First-principles data

Ba3Tb2O5Cl2 in I4/mmm, tetragonal; DFT (r2SCAN); volume of the unit cell: 492.7 Å³; number of atoms in the cell: 24; volume per atom: 20.53 Å³
YNi2Al9 in I41/amd; DFT (r2SCAN); volume of the unit cell (48 atoms): 753.1 Å³
RbKPbO3 in C2/c, monoclinic; DFT (r2SCAN); volume of the unit cell (24 atoms): 474.0 Å³; volume per atom: 19.75 Å³
Sr2Cu3Sn in R-3m; PET-OMat-S (machine-learned potential); volume of the unit cell (hexagonal axes, Z = 3): 396.0 Å³; volume per atom: 22.00 Å³
Na2Er2Hg3 in I4/mmm; r2SCAN+rVV10; volume of the unit cell: 361.5 Å³; number of formula units Z: 2
cubic La2O3 in Ia-3, cubic; B3LYP; volume of the unit cell (80 atoms): 1506 Å³; volume per atom: 18.82 Å³
RbNaTiO3 in Cmcm, orthorhombic; DFT (r2SCAN); volume of the unit cell: 356.9 Å³; number of formula units Z: 4
NaCuClI in P3m1, trigonal; PET-OMat-S (machine-learned potential); volume of the unit cell: 117.6 Å³; number of atoms in the cell: 4; volume per atom: 29.40 Å³
Ca2CuRuO6 in P21/c, monoclinic; DFT (r2SCAN); volume of the unit cell (20 atoms): 221.6 Å³
Li4AlGa3Se8 in I-4m2; DFT (PBEsol); volume of the unit cell (32 atoms): 727.0 Å³
BaTiP2 in Cmcm, orthorhombic; DFT (PBEsol); volume of the unit cell: 369.6 Å³; number of formula units Z: 4
W6RuC7 in R3m, rhombohedral; DFT (r2SCAN); volume of the unit cell (hexagonal axes): 443.5 Å³; number of atoms in the cell: 42
C16H20Cl2CuN4O10 in P-1, triclinic; r2SCAN+rVV10; volume of the unit cell: 492.9 Å³; number of atoms in the cell: 53
wurtzite InN in P63mc, hexagonal; DFT-LDA; volume of the unit cell: 59.93 Å³; number of formula units Z: 2; volume per atom: 14.98 Å³
CuFeP2 in P21/m, monoclinic; PET-OMat-S (machine-learned potential); volume of the unit cell: 100.5 Å³; number of atoms in the cell: 8; volume per atom: 12.56 Å³
NbReCo2P2 in Pmn21, orthorhombic; PET-OMat-S (machine-learned potential); volume of the unit cell (12 atoms): 148.6 Å³; volume per atom: 12.39 Å³
Sr3Sc2O7 in I4/mmm, tetragonal; DFT (PBEsol); volume of the unit cell: 340.8 Å³; number of formula units Z: 2
Hg2CdSeTe2 in Imm2, orthorhombic; Stillinger-Weber (force field); volume of the unit cell: 380.8 Å³; number of formula units Z: 2; volume per atom: 31.73 Å³
ZrPtCu2 in P4/mmm; hybrid DFT (HSE06); volume of the unit cell (Z = 1): 62.28 Å³
MnPtO4 in I41md, tetragonal; r2SCAN+U; volume of the unit cell: 241.7 Å³; number of atoms in the cell: 24
GaInAsSb in Pmm2, orthorhombic; DFT-LDA; volume of the unit cell: 112.2 Å³; number of formula units Z: 1; volume per atom: 28.04 Å³
CrSiSe3 in P312, trigonal; r2SCAN+rVV10; volume of the unit cell (10 atoms): 215.8 Å³
CsNaLiSb in R-3m, rhombohedral; r2SCAN+rVV10; volume of the unit cell (hexagonal axes): 825.1 Å³; number of atoms in the cell: 24; volume per atom: 34.38 Å³
Ca2Mg2AsTe2Cl in Imm2, orthorhombic; hybrid DFT (HSE06); volume of the unit cell (16 atoms): 436.8 Å³
MgNi2Cu3 in P6/mmm, hexagonal; AM05; volume of the unit cell: 77.52 Å³; number of formula units Z: 1; volume per atom: 12.92 Å³
Pd4Ni4SnGe3 in Fmm2; hybrid DFT (HSE06); volume of the unit cell (48 atoms): 672.4 Å³
In4NP2As in C2, monoclinic; DFT (r2SCAN); volume of the unit cell: 746.2 Å³; number of atoms in the cell: 32; volume per atom: 23.32 Å³
TaMo2C2 in P4/mbm; PET-MAD-S 1.6 (machine-learned potential); volume of the unit cell: 113.1 Å³; number of formula units Z: 2; volume per atom: 11.31 Å³
Nb3SeS3 in P63/m, hexagonal; r2SCAN+rVV10; volume of the unit cell (Z = 2): 283.9 Å³
Zr2V2Cu3AgGa8 in Fmm2, orthorhombic; hybrid DFT (HSE06) (remark: doubtful: the cells may be in different spin or electronic states, so their differences needn't come from the stated change); volume of the unit cell (64 atoms): 1002 Å³
V2WSi2 in P4/mbm, tetragonal; rSCAN; volume of the unit cell (10 atoms): 134.5 Å³
C8H12Cl4N4O2V2 in P-1, triclinic; rVV10; volume of the unit cell (Z = 1): 416.2 Å³; volume per atom: 13.01 Å³